Computed values

r²SCAN run on InGa2BSb4 (R3m, rhombohedral), at 2 GPa finished: mean atomic volume = 26.7 Å^3/atom
r²SCAN run on ZrRhIn (P-62m) finished: shear modulus μ = 28.7 GPa, Young's modulus = 80.3 GPa, Poisson's ratio ν = 0.40, theoretical density = 9.09 g/cc, bulk modulus B = 120 GPa, universal anisotropy = 6.7
HSE run on KNaSr2Cl6 (R3), -2.4% biaxial strain in the (10-10) plane finished: computed energy band gap = 6.64 eV
r2SCAN with HSE06 band edges run on cubic Sc2O3 (Ia-3), interstitial H, in the growth that favours it most finished: formation energy with the Fermi level at midgap = 0.99 eV
r²SCAN run on Pd8Sn (I4/mmm, tetragonal) finished: plasma energy ħω_p = 5.45 eV, Fermi-surface rms average of v_F = 3.99 ×10⁵ m/s, ρλ = 8.21 ×10⁻¹⁶ Ω m², minimum plasma frequency = 5.19 eV, max. plasma freq. = 5.92 eV, ρλ product along the best axis = 6.94 ×10⁻¹⁶ Ω m²
r²SCAN run on Fe5Si3 (I4/mcm, tetragonal) finished: worst-axis resistivity scaling figure of merit ρ_0 × λ = 49.9 ×10⁻¹⁶ Ω m²
r2SCAN + spin-orbit coupling run on ZrRu2 (Fd-3m, cubic) finished: m_orb(Zr) for M ∥ [1 −1 −1] = -0.002 Bohr magnetons, m_orb(Zr) for M ∥ [110] = 0.000 Bohr magnetons
r2SCAN+U run on TlCoScF6 (C2/m, monoclinic) finished: conduction-band effective mass = 1.60 m_0
r²SCAN run on YCuW2O8 (P2/c, monoclinic) finished: yttrium electric field gradient (V_zz) = 6.82 ×10²¹ V/m², quadrupole asymmetry parameter for yttrium = 0.87, copper electric field gradient (V_zz) = 2.62 ×10²¹ V/m², quadrupole asymmetry parameter for copper = 0.67, modulus of the copper nuclear quadrupole coupling e²Qq/h = 13.9 MHz, highest Cu NQR frequency = 7.46 MHz
HSE run on NaCuOsO5 (C2/c, monoclinic) finished: computed energy band gap = 0.44 eV
r²SCAN run on La6Mg2CO (Fm-3m, cubic) finished: plasma energy ħω_p = 3.60 eV, Fermi-surface rms average of v_F = 3.92 ×10⁵ m/s, ρλ = 15.7 ×10⁻¹⁶ Ω m²
r²SCAN run on MgAg5Zn6 (Immm, orthorhombic) finished: imaginary part of the dielectric constant due to interband transitions at 3 eV = 8.1, imaginary part of the dielectric constant due to interband transitions at 5 eV = 2.7